Calculated properties

When Ag3BiTe4 (Pmn21) is calculated with r2SCAN+rVV10, the computed bandgap is 0.0 eV.
When Na2BiSbO4 (C2) is calculated with DFT (r2SCAN), the ΔE_hull is 57 meV per atom, the cohesion energy is 3.84 eV per atom, the D_calc is 5.92 g/cm3 and the formation enthalpy with spin-orbit coupling is -1.499 eV per atom.
We ran DFT (r2SCAN) on Ti2Co2Pd (P4/mbm) and found that its ρλ figure of merit along the worst transport axis is 24.5 ×10⁻¹⁶ Ω m².
When EuGe2-type BaSi2 (uniaxial strain ε = +0.8% along [11-20]) is calculated with DFT (r2SCAN), the unit-cell parameter a is 4.053 angstrom, the length of lattice vector c is 5.366 angstrom, the D_calc is 4.186 g/cm3, the avg. NN distance rNN is 2.729 angstrom, the d_min(Si–first shell) is 2.438 angstrom and the maximum first-shell bond length around silicon is 2.447 angstrom. Measurements on BaSi2 (high-pressure form, EuGe2 type, P-3m1) find a = 4.047, c = 5.33 Å (X-ray diffraction) and a density of 4.26 g/cm³.
We ran DFT (r2SCAN) on CaLaO(BO3) (Pnma) (300 K) and found that its cubic force at classical thermal amplitudes (% of harmonic) is 14.
When hole-type charge carriers in BaZn2O3 (Immm) is calculated with r2SCAN + SOC, the (PF/τ)_max (300 K) is 17 ×10¹⁰ W/(m K² s), the (PF/τ)_max (600 K) is 34 ×10¹⁰ W/(m K² s) and the (PF/τ)_max (900 K) is 54 ×10¹⁰ W/(m K² s).
We ran DFT (r2SCAN) on CaCu6Al6 (Immm) and found that its elastic stiffness constant C44 is 62.5 GPa, its elastic stiffness constant C55 is 75.9 GPa and its elastic stiffness constant C66 is 70.7 GPa.
When zinc-blende BP (F-43m) is calculated with PBEsol, with HSE06's band energies, the acoustic-phonon share of the inverse hole mobility 1/μh (nearest 5%) is 55 %, the hole momentum relaxation time is 270 fs, the mobility of holes along the most favourable axis, computed using full matrix elements is 1100 cm²/(V s), the abs(S) at nh = 10¹⁸ cm⁻³ (same model) is 440 uV/K, the m*_DOS,h (HSE06 bands) is 0.92 m_0 and the product of the hole mobility and the 3/2 power of the relative DOS effective mass is 940 cm²/(V s).
We ran r2SCAN+U on brownmillerite La2Co2O5 and found that its density-of-states mass of conduction electrons is 0.92 m_0, its effective density of states for electrons at T = 300 K is 2.2e+19 per cm³, its separation between the lowest conduction band and the next one of the same spin is 0.07 eV, its hole effective mass mh* is 4.9 m_0, its hole density-of-states effective mass is 6.7 m_0 and its effective density of states in the valence band at 300 K is 4.4e+20 per cm³.
When electron transport in Ba6TeSe3S2 (C2/m) is calculated with HSE06 + SOC, the (PF/τ)_max (300 K) is 10 ×10¹⁰ W/(m K² s), the (PF/τ)_max (600 K) is 28 ×10¹⁰ W/(m K² s) and the (PF/τ)_max (900 K) is 48 ×10¹⁰ W/(m K² s).
We ran hybrid DFT (HSE06) on LaBi3S6 (P2_1/m) and found that its computed minimum vertical gap between the valence and conduction bands is 2.05 eV, its computed E_gap with SO coupling is 1.31 eV and its computed minimum direct band gap with spin-orbit coupling is 1.47 eV.
We ran DFT (r2SCAN) on LaV2Cu2 (I4/mmm) and found that its D_calc is 6.22 g/cm3, its decomposition energy (negative if stable) is 275 meV per atom, its cohesion energy is 4.05 eV per atom and its electronic density of states at the Fermi level N(EF) is 0.54 per eV per atom.
We ran DFT (r2SCAN) on Cu2ZrBi2 (P-3m1) and found that its mean atomic volume is 24 Å³ per atom.
When B6P (0001) (R-3m) on top of ZrO2 (111) (Fm-3m) is calculated with r2SCAN+rVV10 with HSE06 band edges, the VBO (B6P relative to ZrO2) is 1.50 eV and the CBO (B6P relative to ZrO2) is -0.29 eV.
When GaAlTe3 (R3c) is calculated with DFT-LDA, the E_f is -0.2 eV per atom.
We ran r2SCAN+rVV10 on Cs2Sm2ZrS6 (C2/m) and found that its conduction-band effective mass is 0.72 m_0.
When Gd2BiI2 (P-3m1) is calculated with hybrid DFT (HSE06), the computed bandgap is 0.0 eV.
When Ni13Zn3 (Amm2) is calculated with DFT (r2SCAN), the ρλ figure of merit along the worst transport axis is 10.5 ×10⁻¹⁶ Ω m² and the transport spin polarization is 75 %.
When cubic perovskite RbCoF3 is calculated with rev-vdW-DF2 (remark: in its own antiferromagnetic order), the net spin moment is 0.0 μB per atom.
We ran DFT (r2SCAN) on MgZrPd2Zn2 (P-3m1) and found that its mean Bader charge on magnesium atoms is 1.57 e, its mean Bader charge on zirconium atoms is 1.55 e, its mean Bader charge on palladium atoms is -1.36 e and its mean Bader charge on zinc atoms is -0.21 e.
We ran DFT (PBEsol) on TaW2MoCo2 (Fmm2) and found that its lowest q = 0 optical phonon frequency ν_opt (minus sign if imaginary) is 68.37 1/cm, its electron-phonon coupling strength λ is 0.592 and its 300 K electron mean free path is 2.189 nm.
When Zn2V3O8 (P1) (300 K) is calculated with r2SCAN+U, the frequency ω at which the normalized cumulative κL reaches 50% is 54 1/cm and the frequency ω at which the normalized cumulative κL reaches 90% is 114 1/cm.
When rocksalt NaF is calculated with r2SCAN+D3, the νTO(Γ) is 275 1/cm. Experimentally, NaF (Fm-3m) has a zone-centre TO phonon of 244 cm⁻¹ (cubic).
We ran DFT (r2SCAN) on Sc2IrCuIn4 (Amm2) and found that its elastic stiffness constant C44 is 35.9 GPa, its elastic stiffness constant C55 is 56.4 GPa and its elastic stiffness constant C66 is 75.4 GPa.
We ran DFT (r2SCAN) on cubic Mg3B7O13Br boracite (remark: without LO-TO splitting) and found that its top zone-centre optical mode is 1267 1/cm.
When I4/mmm K2MgH4(001) on Ia-3 Lu2O3(110) is calculated with r2SCAN+rVV10, the work of separation per unit area is 0.655 J/m², the minimum interfacial distance is 2.21 angstrom and the interface dipole (ID) is -0.903 eV.
When CoPtZnAl (F-43m) is calculated with DFT (r2SCAN), the E_f is -0.6 eV per atom.
We ran SevenNet-l3i5 (machine-learned potential) on Mn4GaSn3 (R3) and found that its elastic stiffness coefficient c11 is 29.11 GPa, its elastic stiffness coefficient c12 is 64.55 GPa, its elastic stiffness coefficient c13 is 18.59 GPa, its elastic stiffness coefficient c33 is 80.74 GPa and its elastic stiffness coefficient c44 is 11.30 GPa.
When PbBiO2Cl (Cmcm) is calculated with r2SCANh, the E_f is -1.4 eV per atom.
When Dy2O2(SO4) (C2/c) (300 K) is calculated with DFT (r2SCAN), the 50% quantile of the κL-weighted phonon frequency distribution for a 100 nm grain size is 90 1/cm and the 90% quantile of the κL-weighted phonon frequency distribution for a 100 nm grain size is 426 1/cm.
We ran DFT (r2SCAN) on Rh5In7 (I4mm) and found that its DOS at the Fermi level is 0.61 per eV per atom.
We ran PBEsol+DMFT on neutral V_Cl in cubic perovskite TlMnCl3 (Pm-3m) (30 atoms/cell) and found that its largest paramagnetic-state d-shell local moment at long times is 4.850 μ_B and its largest instantaneous d-electron local moment is 4.865 μ_B.